Simulation summary

When MgPd4Sn3 in I4/mmm is calculated with r²SCAN, the quadrupole coupling size (Pd) is 13.2 MHz and the highest NQR line (Pd) is 3.51 MHz.
When Y2PI2 in P-3m1, #164 is calculated with r2SCAN+rVV10, the quadrupole coupling size (I) is 86.8 MHz and the highest NQR line (I) is 26.0 MHz.